[r²SCAN+rVV10] Mo3Te4Se2 in No. 187: hull distance = 39 meV atom⁻¹, cohesive energy of the solid = 4.13 eV atom⁻¹, crystal density = 7.15 g/cm³, SOC-corrected formation energy = -0.410 eV atom⁻¹